Computed values

According to r2SCAN, CsCl-type RhYb has a scattering efficiency per unit path length and solid angle of the strongest Raman peak of 0 ×10⁻⁹ per cm per sr and a Raman scattering efficiency integrated over the whole spectrum of 0 ×10⁻⁹ per cm per sr.
According to r2SCAN, L10 AuCu has a scattering efficiency per unit path length and solid angle of the strongest Raman peak of 0 ×10⁻⁹ per cm per sr and a Raman scattering efficiency integrated over the whole spectrum of 0 ×10⁻⁹ per cm per sr.